DFT results

| formula | symmetry | method | result |
|---|---|---|---|
| rhombohedral AgSnS2O8 | R-3 | DFT-r2SCAN | average electron effective mass 1.40 m_0 |
| Cd2SnGeAs4 | I-42m | HISS | average volume per atom 26.3 Å³/atom |